{"formula": "O2Si", "sg": "I41/amd", "xc": "r2SCAN+D4", "remark": "doubtful: it includes the strain energy of another functional's geometry", "energy relative to the rutile phase [meV/atom]": 80.55}